ScGaF6 [Fm-3m], holes / HSE06 + spin-orbit coupling / thermoelectric power (TEP) at 300 K with doping of 1e+18 per cubic centimetre: 813 uV/K / thermoelectric power (TEP) at 300 K with doping of 1e+19 per cubic centimetre: 615 uV/K / thermoelectric power (TEP) at 300 K with doping of 1e+20 per cubic centimetre: 416 uV/K / thermoelectric power (TEP) at 300 K with doping of 1e+21 per cubic centimetre: 219 uV/K
Bi<sub>3</sub>O<sub>2</sub>Se<sub>3</sub> [I4/mmm, no. 139], holes / r2SCAN + spin-orbit coupling (remark: The undoped crystal's own electrons and holes change the coefficient by 10 μV/K or more up to 10¹⁹ per cm³ at 300 K, up to 10²⁰ at 600 K and up to 10²⁰ at 900 K, and the second set's often at heavier doping and lower temperature too. Those values, of which some even have their sign reversed, hang on the gap, and on giving electrons and holes the same relaxation time. r2SCAN usually makes a gap too narrow) / thermoelectric power (TEP) at 300 K with doping of 1e+18 per cubic centimetre: -218 uV/K / thermoelectric power (TEP) at 300 K with doping of 1e+19 per cubic centimetre: 150 uV/K / thermoelectric power (TEP) at 300 K with doping of 1e+20 per cubic centimetre: 174 uV/K / thermoelectric power (TEP) at 300 K with doping of 1e+21 per cubic centimetre: 74 uV/K
SrY<sub>2</sub>S<sub>4</sub> [Cmcm, no. 63], holes / r2SCAN + spin-orbit coupling / thermoelectric power (TEP) at 300 K with doping of 1e+18 per cubic centimetre: 534 uV/K / thermoelectric power (TEP) at 300 K with doping of 1e+19 per cubic centimetre: 338 uV/K / thermoelectric power (TEP) at 300 K with doping of 1e+20 per cubic centimetre: 162 uV/K
TiIrZnAl [F-43m, no. 216], electrons / r2SCAN + spin-orbit coupling (remark: The undoped crystal's own electrons and holes change the coefficient by 10 μV/K or more up to 10¹⁹ per cm³ at 600 K and up to 10²⁰ at 900 K, and the second set's often at heavier doping and lower temperature too. Those values, of which some even have their sign reversed, hang on the gap, and on giving electrons and holes the same relaxation time. HSE06 gives these bands a gap of 0.71 eV) / thermoelectric power (TEP) at 300 K with doping of 1e+18 per cubic centimetre: -634 uV/K / thermoelectric power (TEP) at 300 K with doping of 1e+19 per cubic centimetre: -445 uV/K / thermoelectric power (TEP) at 300 K with doping of 1e+20 per cubic centimetre: -252 uV/K / thermoelectric power (TEP) at 300 K with doping of 1e+21 per cubic centimetre: -96 uV/K